Crystal & Symmetry & Theory & Remark & Result \\
\hline
alpha-Fe2O3 & R-3c & r²SCAN+D3 & in its own antiferromagnetic order & net magnetic moment 0.00 μB per formula unit \\
GaMn₃ & #194 & WC & not the ground state; doubtful: the cells may be in different spin or electronic states, so their differences needn't come from the stated change & M_tot per f.u. 3.19 μ_B \\
Cs₃O₄ & #2 & r²SCAN+rVV10 & the magnetic order is undecided & magnetic moment 1.00 μB/formula unit \\
Cs₂F₄Fe & #139 & r²SCAN+U & - & magnetic moment 0.00 μB per formula unit \\
BeB₂ (beryllium diboride) & #164 & r2SCAN & - & total spin moment 0.00 μB per formula unit \\
MAX-phase CGaMn₂ & - & PBE & - & M_tot per f.u. 3.63 μ_B \\
Cu₂Si₂Sr & #139 & r2SCAN & - & total magnetic moment 0.00 μB per formula unit \\
Ga₃HSb₂Te & #36 & r²SCAN+D4 & - & total spin moment 0.00 μB/formula unit \\
AuCoK₂O₄ & #38 & HSE06 & another spin order may be lower & total spin moment per formula unit 2.0 μB \\
FeInMgO₄ & #74 & r²SCAN+U & - & total magnetic moment 0.00 μB per formula unit \\
BaVS3 & Cmc21 & HSEsol & other calculations of this phase find no net moment & total spin moment per formula unit 1.00 μB \\
C₄TiZr₃ & #65 & r2SCAN & - & net moment 0.00 μB/formula unit \\
AmMnO₆Te & #15 & r²SCAN+U & - & M_tot per f.u. 10.00 μ_B \\
Fe₂O₆PbSr & #123 & LDA & another spin order may be lower & total magnetic moment 6.53 μB/formula unit \\
Cu3WO6 & Pa-3 & r²SCAN+U & - & magnetic moment per formula unit 0.00 μB \\
Fe₆GaGe & #38 & r2SCAN & another spin order may be lower & net magnetic moment 14.55 μB per formula unit \\
CoCu₃In₄ & #156 & PW91 & another spin order may be lower & magnetic moment per formula unit 1.21 μB \\
VSb2 & I4/mcm & r2SCAN & - & net moment per formula unit 0.00 μB \\
Fe₃O₈V₂ & #64 & r²SCAN+U & the magnetic order is undecided & net moment per formula unit 12.00 μB \\
La₂O₅Sr₂ & #166 & r²SCAN+rVV10 & - & M_tot per f.u. 0.00 μ_B \\
BeSe & P2/m & r²SCANh & - & magnetic moment 0.00 μB per formula unit \\
CoMo₃V₄ & #123 & SCAN+rVV10 & another spin order may be lower & total magnetic moment 1.37 μB/formula unit \\
cubic lithium bismuthide & #225 & r²SCAN+rVV10 & - & net moment 0.00 μB/formula unit \\
Ba₃O₉W₂ & #167 & PBEsol & - & magnetic moment per formula unit 0.00 μB \\
Fe₃Pd₂ & #139 & LDA & - & net magnetic moment 8.31 μB/formula unit \\
Ca2Si5N8 & Cc & HSE06 & - & magnetic moment 0.00 μB/formula unit \\
MoO₅V₂ & #9 & r²SCAN+U & the magnetic order is undecided & total moment μ_tot 2.0 μB per formula unit \\
Cs₃NpSe₈Y₃ & #166 & r²SCAN+rVV10 & - & magnetic moment per formula unit 3.0 μB \\
B₄MgTi & #191 & r2SCAN & - & net magnetic moment 0.00 μB per formula unit \\
alpha-uranium disilicide & - & PBE+D3 & in its own antiferromagnetic order & magnetic moment 0.00 μB per formula unit \\
FeGa & Cmcm & PBEsol & not the ground state & magnetic moment 1.82 μB/formula unit \\
Cl₄Li₂Mn & #82 & SCAN & another spin order may be lower & net moment per formula unit 5.00 μB \\